DFT results

Crystal, Space group, System, Theory, Result
BSb, -, "sheet, two layers, turned 180°, Sb over Sb", LDA+SOC, bilayer E_bind per unit area 0.201 J/m2
CsBa2GeS4Cl, "P21/c, No. 14", -, r2SCAN+rVV10, static dielectric constant κ 9.6